Calculated properties

r2SCAN gives the (10-10) surface of Zr [P63/mmc] (ending in half a plane of Zr over Zr) an outer atoms move out from slab middle (Zr) of -0.33 Å.
r²SCAN+U predicts that the (11-1) surface of CaWF5 [C2/c] (ending in half a plane of W over 2 F) has an outer atoms move out from slab middle (W) of -0.93 Å.